Simulation summary

SevenNet-l3i5 (machine-learned potential) gives orthorhombic ZnCuS₂ (Pmc2₁) a unit-cell volume of 152.1 Å³ and a number of formula units Z of 2. GGA-PBEsol gives orthorhombic Hg₄MgS₂Se₃ (Imm2) (remark: doubtful: it relaxed to a cell whose proportions differ from the given one's by over 8%) a unit-cell volume of 539.9 Å³ and a number of formula units Z of 2. r2SCAN+SOC predicts that trigonal GaIn₂As₂Sb (P3m1) has a unit-cell volume (6 atoms) of 172.4 Å³. HSE gives FeGa (Pm-3m) a unit-cell volume of 27.71 Å³ and a number of formula units Z of 1. PET-MAD-S 1.6 (machine-learned potential) predicts that tetragonal Al₂Sc₄InN₇ (I4mm) has a unit-cell volume of 300.4 Å³ and a number of atoms in the cell of 28. LDA gives rhombohedral SnNiSb (R3̄m) a unit-cell volume (hexagonal axes) of 358.0 Å³ and a number of formula units Z of 6. vdW-DF-cx predicts that trigonal SnCdPbH₂ (P3m1) has a unit-cell volume of 94.28 Å³, a number of atoms in the cell of 5 and a volume per atom of 18.86 Å³. GGA-PBEsol gives rock-salt PbTe (Fm-3m) a unit-cell volume of 267.5 Å³ and a number of formula units Z of 4. r²SCAN predicts that trigonal Ni₂LaSrAs₂ (P3̄m1) has a unit-cell volume of 126.3 Å³ and a number of atoms in the cell of 6. GGA-PBEsol predicts that cubic In₂Pd (Fm3̄m) has a unit-cell volume (Z = 4) of 256.7 Å³. r2SCANh predicts that enargite-type copper(I) tetrathiophosphate has a unit-cell volume of 275.4 Å³ and a number of formula units Z of 2. GGA-PBEsol gives orthorhombic AlIn₄P₄Sb (Imm2) a unit-cell volume of 517.8 Å³ and a number of formula units Z of 2.